First-principles data

Compound  Symmetry  Case  Method  Anion-site hydrogen adsorption energy ΔE_ads [eV]
LiV4O10  P-1  (001) surface, on: anion  r2SCAN+U  -0.64